First-principles data

[r2SCAN] IrPd3As8 (space group R-3): formation energy = -0.38 eV per atom
[PBEsol] BiP (bismuth phosphide) (space group C2/m): formation energy = 0.07 eV per atom
[r²SCAN+D4] RbK4CuSb2 (space group R-3m): formation energy = -0.46 eV per atom
[r²SCAN+U] Cs2TlFeF6 (space group Fm-3m): formation energy = -2.73 eV per atom